## CaSnS2 (space group P4/mmm)
vdW-DF3-opt2 results
E_form: -1.40 eV per atom

## rock-salt TaO
DFT-r2SCAN results
E_form: -0.97 eV per atom

## RaSrSnO4 (space group P4/nmm)
DFT-r2SCAN results
E_form: -2.56 eV per atom

## LuZnSn (space group P6_3/mmc)
DFT-r2SCAN results
E_form: -0.55 eV per atom

## TiTaGe2 (space group P4/mmm)
MACE-MPA-0 (machine-learned potential) results
E_form: -0.25 eV per atom

## Na3SbSeS3 (space group R3m)
DFT-PBEsol results
E_form: -0.76 eV per atom

## Li21Nb3Cu2Te4 (space group P4/nmm), spin polarization neglected
DFT-r2SCAN results
E_form: -0.44 eV per atom

## AlB2P2As (space group I-4m2)
DFT (LDA) results
E_form: -0.20 eV per atom